Simulation summary

Formula & Space group & Theory & Result \\
\hline
Sc3C2Br & P63/mmc & DFT (r2SCAN) & cell volume per atom 15.8 Å3/atom \\
Cd7ZnSe8 & P3m1 & PET-MAD-S 1.6 (machine-learned potential) & arithmetic mean of the Voigt and Reuss shear moduli 16.95 GPa; Young's modulus (Voigt–Reuss–Hill average) 45.61 GPa; elastic tensor component C$_{11}$ 72.16 GPa; elastic tensor component C$_{12}$ 38.19 GPa; elastic tensor component C$_{13}$ 34.93 GPa; elastic tensor component C$_{33}$ 83.24 GPa \\